[PBEsol] zirconium nitride [P6̄2m]: unit-cell volume (Z = 3) = 77.43 Å³
[MACE-MPA-0+D3(BJ) (machine-learned potential)] CaMg3O12 [C2]: unit-cell volume = 331.4 Å³, number of atoms in the cell = 32